YAlO3 (R-3c) by r2SCAN -> conduction-band Fröhlich electron–phonon coupling constant 3.73, electron polaron binding energy Ep 257 meV, e⁻ polaron eff. mass 2.8 m_e, valence-band Fröhlich constant 3.84, stabilisation energy of the hole polaron 270 meV, effective LO phonon energy ħω_LO 65 meV
SrHfSi₃O₉ (P-6c2, #188) by r2SCAN -> conduction-band Fröhlich electron–phonon coupling constant 2.77, electron polaron binding energy Ep 176 meV, e⁻ polaron eff. mass 0.92 m_e, valence-band Fröhlich constant 7.84, effective LO phonon energy ħω_LO 61 meV